crystal; space group; system; functional; remark; E_pl of the lowest plasmon mode (best-conducting or average polarization) [eV]
rhombohedral LiBa4O3; #166; -; r2SCAN, for the best-conducting or the mean polarisation; -; 2.09
Heusler LiPd2Ge; #225; -; r2SCAN, for the best-conducting or the mean polarisation; above a zero of ε1 at 2.63 eV that is too damped to count; 14.68
tetragonal CaPt2Ga2; #139; wavelength: 633, thickness: 10; PBE, for the best-conducting or the mean polarisation; -; 12.94
tetragonal LiSb2; #123; -; r2SCAN, for the best-conducting or the mean polarisation; -; 4.51
tetragonal Y2MgSn2; #127; wavelength: 300, thickness: 10; PBE, for the best-conducting or the mean polarisation; -; 12.96
orthorhombic LuPtZn; #62; -; r2SCAN+rVV10, for the best-conducting or the mean polarisation; above a zero of ε1 at 3.45 eV that is too damped to count; 14.56
trigonal NaZr3AsS4; #156; -; r2SCAN+rVV10, for the best-conducting or the mean polarisation; above a zero of ε1 at 1.28 eV that is too damped to count; 19.05
rhombohedral Li2PtGa2; #166; -; r2SCAN+rVV10, for the best-conducting or the mean polarisation; -; 14.87
hexagonal ScAl2; #194; wavelength: 231, thickness: 10; r2SCAN, for the best-conducting or the mean polarisation; -; 15.17
RaIrSb; P213; wavelength: 633, thickness: 10; r2SCAN, for the best-conducting or the mean polarisation; -; 11.81
SrPd; Pm-3m; wavelength: 633, thickness: 10; PBE, for the best-conducting or the mean polarisation; -; 9.16
hexagonal ordered Mg0.5Zn0.5; #194; -; r2SCAN, for the best-conducting or the mean polarisation; -; 12.04
K3AuC14; P2; wavelength: 633, thickness: 10; PBEsol, for the best-conducting or the mean polarisation; -; 1.82
SrPdZn; Pnma; -; r2SCAN, for the best-conducting or the mean polarisation; -; 6.70
AlB2-type chromium diboride; -; -; r2SCAN, for the best-conducting or the mean polarisation; above a zero of ε1 at 1.20 eV that is too damped to count; 11.18
hexagonal Li2Hg; #191; -; r2SCAN, for the best-conducting or the mean polarisation; -; 10.03